DFT results

## Zr2TiCu (space group P4/mmm, #123), +1% (100) biaxial strain
PBEsol+DMFT results
electronic heat capacity coefficient γ: 7.424 mJ/(mol K²)

## HfRh2Cu (space group Fm-3m, #225)
PBEsol+DMFT results
electronic heat capacity coefficient γ: 7.588 mJ/(mol K²)

## PdAuO2 (space group P63/mmc, #194)
PBEsol+DMFT results
electronic heat capacity coefficient γ: 10.136 mJ/(mol K²)

## W3V2C5 (space group P-6m2, #187)
PBEsol+DMFT results
electronic heat capacity coefficient γ: 14.09 mJ/(mol K²)

## nickel trialuminide (NiAl3) (space group C2/m, #12), -1% strain applied along the [100] axis
PBEsol+DMFT results
electronic heat capacity coefficient γ: 4.616 mJ/(mol K²)

## CrMoP2 (space group P-6m2, #187), P-6m2 ordering, 6% unlike pairs
PBEsol+DMFT results
electronic heat capacity coefficient γ: 7.320 mJ/(mol K²)

## ScNb2O6 (space group P21)
PBEsol+DMFT results
electronic heat capacity coefficient γ: 11.547 mJ/(mol K²)

## Ti6CN5 (space group P-6m2, #187)
PBEsol+DMFT results
electronic heat capacity coefficient γ: 32.63 mJ/(mol K²)

## Co2Rh4Ni5 (space group P-1, #2)
PBEsol+DMFT results
electronic heat capacity coefficient γ: 114.3 mJ/(mol K²)

## VCrP (space group P-62m, #189)
PBEsol+DMFT results
electronic heat capacity coefficient γ: 8.691 mJ/(mol K²)

## MgPtNiAl (space group F-43m, #216)
PBEsol+DMFT results
electronic heat capacity coefficient γ: 5.364 mJ/(mol K²)

## molybdenum diphosphide (MoP2) (space group Fd-3m, #227)
PBEsol+DMFT results
electronic heat capacity coefficient γ: 4.863 mJ/(mol K²)

## LiCu2Ni (space group P4/mmm, #123)
PBEsol+DMFT results
electronic heat capacity coefficient γ: 5.004 mJ/(mol K²)

## WMoVCrC2 (space group P4mm, #99)
PBEsol+DMFT results
electronic heat capacity coefficient γ: 7.074 mJ/(mol K²)

## YNiB2 (space group Amm2)
PBEsol+DMFT results
electronic heat capacity coefficient γ: 6.792 mJ/(mol K²)

## BaPtNiAl5 (space group Imm2, #44)
PBEsol+DMFT results
electronic heat capacity coefficient γ: 5.920 mJ/(mol K²)